B20 CoSi (space group P213) / PBEsol / magnetic moment per formula unit: 0.00 μB
cotunnite-type zirconia / r2SCAN / net moment per formula unit: 0.00 μB
alpha-Mg2P2O7 (space group P21/c) / r2SCAN / total magnetic moment: 0.00 μB per formula unit
GaMnLiF6 (space group P321, #150) / PBE+U / net magnetic moment: 5.00 μB/formula unit
CuNbMoTe4 (space group Pbcm) / HSE06 / total magnetic moment per formula unit: 0.00 μB
2H-tantalum disulfide / rev-vdW-DF2 / magnetic moment: 0.00 μB per formula unit
Pt2Re2Ta5 (space group I4/mmm, #139) / r2SCAN / total magnetic moment: 0.00 μB per formula unit
NaMg5Ni2O8 (space group R-3m) / r2SCAN+U (remark: the magnetic order is undecided) / total magnetic moment per formula unit: 0.00 μB